compound; space group; case; functional; (001)[100] ideal shear strength [GPa]; shear strain corresponding to the ideal shear strength [%]
Hf2ScB2; P4/mbm, tetragonal; plane: (0 0 1), along: 1 0 0; r2SCAN; 17.6; 20